First-principles data

1. Al6P2AsSb3 (P3m1, No. 156), +3% isotropic strain within the (11-20) plane: HSE06 calculated band gap 0.70 eV
2. Ac4CoCl5 (Immm, No. 71): HSE06 calculated band gap 0.12 eV
3. In4Al2PSb5 (P3m1), on the lattice of In4Al2PAs5: r²SCAN+rVV10 (remark: doubtful: the gap is so narrow that the bands may be crossed or inverted) calculated band gap 0.02 eV
4. Mg2PdAu8 (C2/m): HSE06 calculated band gap 0.00 eV
5. BaMgCoF6 (C2/c, No. 15): HSE06 calculated band gap 5.15 eV
6. Ca5CuPb3 (P63/mcm, No. 193): PBEsol calculated band gap 0.00 eV
7. KC2O2N5 (P-1, No. 2): r²SCAN calculated band gap 2.57 eV
8. barium chromate (I41/a, No. 88): HSE06 calculated band gap 4.07 eV; vs expt.: BaCrO4 (Pnma): band gap = 2.63 eV
9. HfTa5N6 (P-6m2, No. 187): PBEsol calculated band gap 0.00 eV
10. ScBi3Se2Te4 (Pm, No. 6): mBJ calculated band gap 1.07 eV
11. Si64Se (P-43m, No. 215): HSE06 calculated band gap 0.00 eV
12. Sr3Au2Sb2 (C2/m, No. 12): r²SCAN+rVV10 calculated band gap 0.00 eV
13. HfSe (P63/mmc): HSE06 calculated band gap 0.00 eV
14. Ni3PdPt3 (R-3, No. 148): HSE06 calculated band gap 0.00 eV
15. Ti2NbSiGe5 (C2, No. 5): AM05 calculated band gap 0.00 eV
16. NpRh3 (Pm-3m): r²SCAN calculated band gap 0.00 eV; vs expt.: band gap = 0 eV (a metal, no gap)